Simulation summary

IrSCl (Pmmn, #59) by r²SCAN+rVV10 => magnetic moment 0.00 μB/atom